{"compound": "SrMg3Zn2", "space_group": "P6/mmm", "method": "r2SCAN", "nearest-neighbour bond length d(Mg–Zn) [angstrom]": 2.82, "nearest-neighbour bond length d(Sr–Zn) [angstrom]": 3.34}
{"compound": "HfPd12Sn3", "space_group": "P4/mmm", "method": "r2SCAN", "nearest-neighbour bond length d(Hf–Pd) [angstrom]": 2.80, "minimum Pd–Pd interatomic distance [angstrom]": 2.80, "nearest-neighbour bond length d(Pd–Sn) [angstrom]": 2.82}
{"compound": "K1 Pa1 Rb2 Se4", "space_group": "No. 10", "method": "r2SCAN+rVV10", "nearest-neighbour bond length d(Pa–Se) [angstrom]": 2.69, "nearest-neighbour bond length d(K–Se) [angstrom]": 3.21, "nearest-neighbour bond length d(Rb–Se) [angstrom]": 3.32}
{"compound": "Ag2 Co1 La8", "space_group": "No. 12", "method": "r2SCAN", "nearest-neighbour bond length d(La–Co) [angstrom]": 2.69, "nearest-neighbour bond length d(La–Ag) [angstrom]": 3.09}
{"compound": "As4 Ni4 Zr3", "space_group": "No. 6", "method": "r2SCAN", "nearest-neighbour bond length d(Ni–As) [angstrom]": 2.36, "nearest-neighbour bond length d(Zr–As) [angstrom]": 2.61}
{"compound": "BaSrIn2Ge2", "space_group": "P-3m1", "method": "r2SCAN", "nearest-neighbour bond length d(In–Ge) [angstrom]": 2.70, "nearest-neighbour bond length d(Sr–Ge) [angstrom]": 3.32, "nearest-neighbour bond length d(Ba–In) [angstrom]": 3.54}
{"compound": "MnCo3Pt4", "space_group": "Pmma", "method": "r2SCAN", "nearest-neighbour bond length d(Co–Pt) [angstrom]": 2.61, "minimum Pt–Pt interatomic distance [angstrom]": 2.66, "nearest-neighbour bond length d(Mn–Pt) [angstrom]": 2.67}
{"compound": "Al2 Br8 K1", "space_group": "No. 2", "method": "r2SCAN+rVV10", "nearest-neighbour bond length d(Al–Br) [angstrom]": 2.28, "nearest-neighbour bond length d(K–Br) [angstrom]": 3.25}